DFT results

- scheelite-type strontium tungstate, shear strain of +3% between the [001] and [100] directions: PET-OMat-S (machine-learned potential) strain energy E_s 1.138 meV per atom, τ_shear 0.783 GPa
- PbAl12O19 in P63/mmc: r2SCAN shifted to the HSE06 gap with spin–orbit coupling refractive index at 589 nm (E ⊥ c) 1.86, refractive index n_c at 589 nm 1.83
- Ru2PdNiSiGe3 in P1, P1 configuration, 17% heteroatomic pairs: DFT-PBEsol calculated energy gap 0.00 eV
- Pu2C3-type yttrium sesquicarbide, dilute Al impurity: DFT-r2SCAN (remark: it replaces Y) heat of solution ΔH_sol at the solubility limit 2.69 eV, volume change ΔV 2.2 Å³ per solute atom
- CuHgInTe3 in Cm, holes: r2SCAN with spin–orbit coupling (remark: The undoped crystal's own electrons and holes change the coefficient by 10 μV/K or more up to 10¹⁹ per cm³ at 300 K, up to 10¹⁹ at 600 K and up to 10²⁰ at 900 K, and the second set's often at heavier doping and lower temperature too. Those values, of which some even have their sign reversed, hang on the gap, and on giving electrons and holes the same relaxation time. r2SCAN usually makes a gap too narrow. HSE06 gives these bands a gap of 0.34 eV) (PF/τ)_max (300 K) 4.6 ×10¹⁰ W/(m K² s), (PF/τ)_max (600 K) 16 ×10¹⁰ W/(m K² s), (PF/τ)_max (900 K) 31 ×10¹⁰ W/(m K² s)
- Sr3Pd4Bi4 in Immm: r2SCAN+rVV10 real part of the dielectric function at 633 nm -2.1, ε_2 at 633 nm 9.2
- ScAlO3 (scandium aluminate) in R-3, 300 K: DFT-r2SCAN cubic force at classical thermal amplitudes (% of harmonic) 12, four-phonon scattering as a percentage of all scattering of heat-carrying phonons 3, wave-like tunneling share of κ_L in percent 4
- Tl2Ag2HgF6 in C2/m: DFT-r2SCAN CBM effective mass 0.93 m₀
- vacancy-ordered double perovskite Cs2SnBr6 in Fm-3m: DFT-PBEsol enthalpy of formation -1.26 eV/atom
- CsNdS2 in P63/mmc: r2SCAN+rVV10 effective mass of conduction electrons within the a–b plane 0.51 m₀, conduction-band effective mass along c 0.61 m₀
- β-silicon nitride, boron-on-silicon substitution complexed with a silicon antisite on the nitrogen site: PBE0 (remark: B_Si–Si_N(0) can rearrange into a lower defect; B_Si–Si_N(-2) can rearrange into a lower defect; B_Si–Si_N can rearrange into a lower defect) E(0/2−) - E_VBM 4.37 eV
- Ag3TaTe4(110) surface in P-43m, half a layer of Ag2Te2 termination above AgTaTe2, from the bulk band edges: DFT-HSE06 surface ionization energy 4.78 eV
- Si2N2O (disilicon dinitride oxide) in Cmc21, interstitial hydrogen atom complexed with an interstitial hydrogen atom: DFT-r2SCAN metastable E(2+/+) - E_VBM 2.70 eV
- Rb2Cr2NpS6 in C2/m: DFT-r2SCAN absolute local spin moment on Cr including SOC 2.81 Bohr magnetons, absolute local spin moment on Np including SOC 2.88 Bohr magnetons
- Ba2ZnTcO6 in Fm-3m: DFT-r2SCAN magnetization M 0.10 μB/atom
- Ni3Cu7 in C2/m: DFT-r2SCAN elastic tensor component C46 11.5 GPa
- CsRb2CdH5 in I4/mcm, interstitial cadmium: DD-RSH-CAM E(2+/0) - E_VBM 3.00 eV, E_CBM - E(2+/0) 2.28 eV, E(0/−) - E_VBM 4.12 eV, E_CBM - E(0/−) 1.15 eV, E(−/2−) - E_VBM 4.29 eV, E_CBM - E(−/2−) 0.99 eV
- HfNbAl6 in P4/mmm: DFT-r2SCAN CIELAB lightness L* 77, a* value -1, b* value -3, CIELAB chroma 3
- RhO2 in P42/mnm, (110) surface, ending in O over Rh2O2: DFT-r2SCAN out-of-plane displacement of outer oxygen atoms (positive away from the slab centre) 0.01 Å
- Fe3Pt in Immm, (001) surface: DFT-r2SCAN surface energy per unit area 2.10 J/m²
- La2Sc2HfZrPt4 in C222, shear strain of +2.25% between the [100] and [001] directions: DFT-HSE06 N(E) within ~0.2 eV of E_F 0.648 states/eV per atom, strain energy E_s 2.002 meV per atom, τ_shear 1.210 GPa
- a-GeSbTeS (atomic ratio Ge:Sb:Te:S = 35:24:29:12): r2SCAN+rVV10 (remark: a learned potential made the glass; its conductivities tend to be high) Cahill minimum lattice thermal conductivity at 300 K 0.32 W/(m·K), Cahill minimum lattice thermal conductivity κ_min at high temperature 0.32 W/(m·K), longitudinal speed of sound 2.63 km/s, transverse sound velocity 1.47 km/s
- CaNi(SeO4)2 in R-3: r2SCAN+U CBM effective mass 0.50 m₀
- CuCdF4 in I4/mcm: DFT-r2SCAN CBM effective mass 45.00 m₀
- HgPdAu6 in I4/mmm: DFT-PBEsol (remark: doubtful) N(E) within ~0.2 eV of E_F 0.316 states/eV per atom
- SbAsO4 in P21/m: r2SCAN+rVV10 and r2SCAN electron Fröhlich coupling constant 3.25, polaronic binding energy of a conduction electron 183 meV, electron effective mass including polaronic renormalisation 2.4 m₀, valence-band Fröhlich constant 3.22, E_b (hole polaron) 182 meV
- Au3Cu/AlGaAs2(110) metal-semiconductor junction: DFT-r2SCAN interfacial energy per unit area (γ_int) 0.64 J/m²
- HgZn3Se4 in Pmn21: HSEsol (remark: without LO-TO splitting) ω_max(Γ) 228 cm-1
- W3Ru3Pt2 in Pmmm: DFT-r2SCAN W 5d PDOS at E_F (states/eV/W atom) 0.61, Ru 4d PDOS at E_F (states/eV/Ru atom) 0.68, Pt 5d PDOS at E_F (states/eV/Pt atom) 0.26
- ZnGa3ON3 in P1, lithium-on-zinc substitution, Wyck. 1a, frac. coords. 0.16 0.82 0.25: r2SCAN with HSE06 band edges (remark: further charges may be stable) E(0/−) - E_VBM 0.74 eV, E_CBM - E(0/−) 1.87 eV
- Ca8Rh2Ga in Cm: DFT-r2SCAN plasma energy 2.19 eV, rms Fermi velocity ⟨v_F²⟩^(1/2) 2.58 ×10⁵ m/s, ρλ 29.2 ×10⁻¹⁶ Ω m², minimum unscreened plasma frequency 2.11 eV, ħω_p (max) 2.34 eV, ρλ along the most favorable axis 25.8 ×10⁻¹⁶ Ω m²
- Ba5Bi3O in I4/mcm: r2SCAN+rVV10 bulk elastic modulus 29 GPa